Crystal  Symmetry  Functional  Remark  Result  experimental value
La$_{2}$MgAg  P4/mmm, No. 123  DFT-r2SCAN  -  convex hull distance ΔE$_{hull}$ 55 meV/atom; cohesive energy (E$_{coh}$) 3.26 eV/atom; total density of states (TDOS) at E$_{F}$ 1.01 per eV per atom; unenhanced Sommerfeld coefficient γ 9.48 mJ/(mol K²); D$_{calc}$ 5.76 g cm⁻³  -
Gd$_{2}$SnGeO$_{7}$  Imma, No. 74  a learned potential, harmonic, at constant volume, without any electrons' part, on a structure that the potential relaxed and DFT didn't  -  harmonic heat capacity at 298 K by a learned potential 208 J/(mol K)  -
Sm$_{2}$Co$_{17}$H$_{3}$  R-3m, No. 166  DFT-r2SCAN  -  convex hull distance ΔE$_{hull}$ 92 meV/atom; total density of states (TDOS) at E$_{F}$ 0.74 per eV per atom; unenhanced Sommerfeld coefficient γ 38.7 mJ/(mol K²); D$_{calc}$ 8.85 g cm⁻³; non-4f contribution to the total magnetic moment 27.37 μB per formula unit  -
Hf$_{2}$TiNiSi$_{4}$  Pmm2, No. 25  PBEsol+DMFT  -  coefficient of the T-linear term in the electronic heat capacity 9.472 mJ/(mol K²)  -
Sc$_{4}$Ni$_{3}$Ga  R-3m, No. 166  DFT-r2SCAN  -  convex hull distance ΔE$_{hull}$ 23 meV/atom; cohesive energy (E$_{coh}$) 4.62 eV/atom; total density of states (TDOS) at E$_{F}$ 0.53 per eV per atom; unenhanced Sommerfeld coefficient γ 10.08 mJ/(mol K²); D$_{calc}$ 5.40 g cm⁻³  -
ordered Ta$_{0.5}$Nb$_{0.5}$  Fd-3m, No. 227  PBEsol+DMFT  doubtful: differences from other cells or methods may come from unequal k-meshes, smearings or other settings  coefficient of the T-linear term in the electronic heat capacity 3.446 mJ/(mol K²)  Ta0.5Nb0.5 (alloy, Im-3m): Sommerfeld coefficient = 6.53 mJ/(mol K²)
PdSO$_{4}$ (palladous sulfate)  C2/c, No. 15  DFT-PBEsol  -  lowest zone-center optical phonon frequency (negative if imaginary) 101.0 1/cm; average linear thermal expansion coefficient at 300 K 4.652 10⁻⁶/K; mean Gruneisen parameter ⟨γ⟩ (300 K) 0.172; heat capacity C$_{p}$ at 300 K 98.52 J/(mol K); absolute entropy at 298.15 K 106.26 J/(mol K)  -
Ni$_{3}$Cu$_{2}$  R-3m, No. 166  PBEsol+DMFT  -  coefficient of the T-linear term in the electronic heat capacity 62.55 mJ/(mol K²)  -